Computed values

Formula & Symmetry & Case & Functional & Remark & Result \\
\hline
Au3CoNi2O6 & C2/m & - & PBEsol+DMFT & not the ground state & maximum long-time d-shell magnetic moment in the paramagnetic phase 1.751 μB; maximum equal-time d-shell moment 1.825 μB \\
AgZnVO4 & I-4 & (100) surface, 12.6 Å film & HISS & doubtful: it includes the strain energy of another functional's geometry & E_surf 0.5 J m-2 \\
CuAlTeSe & I212121 & - & r2SCAN + SOC & The undoped crystal's own electrons and holes change the coefficient by 10 μV/K or more up to 10¹⁸ per cm³ at 900 K, and the second set's often at heavier doping and lower temperature too. Those values hang on the gap, and on giving electrons and holes the same relaxation time. r2SCAN usually makes a gap too narrow. HSE06 gives these bands a gap of 1.70 eV & intrinsic Seebeck coefficient at 600 K with DOS scattering -930 uV/K; intrinsic Seebeck coefficient at 900 K with DOS scattering -618 uV/K \\
ZnSnMg2O4 & #10 & at 16 GPa & r²SCAN & - & cell length a 5.268 Å; lattice constant b 2.980 Å; unit-cell edge length c 5.584 Å; density ρ 5.985 g/cm³; avg. NN distance rNN 2.080 Å \\
Ta2NbIn2Se6 & C2 & Pb substituting for Ta, 1 in 6 & r2SCAN+rVV10 & doubtful: it includes the strain energy of another functional's geometry & substitution energy 3.5 eV \\
Ti2ZrC2 & #166 & - & r²SCAN & - & volume-specific absorption cross-section σ_abs/V of a small sphere in H₂O (400–700 nm) 14 μm²/μm³; volume-specific absorption cross-section σ_abs/V of a small sphere in H₂O (700–1350 nm) 6.5 μm²/μm³ \\
Rb3Fr4F8 & #12 & - & r²SCAN & - & total spin magnetic moment with spin-orbit coupling 0.33 μB per formula unit \\
Sr2MgMoO6 & C2/m & - & r2SCAN shifted to the HSE06 gap & - & absorption threshold for vertical transitions at α = 1 μm⁻¹ 3.81 eV; calculated onset–gap separation (E_onset − E_gap) 0.27 eV; absorption threshold for vertical transitions at α = 10 μm⁻¹ 4.16 eV; absorption coefficient at 589 nm from direct transitions 0.00 per μm; photovoltaic efficiency limit of a 0.5 μm film from direct optical transitions 0.4 % \\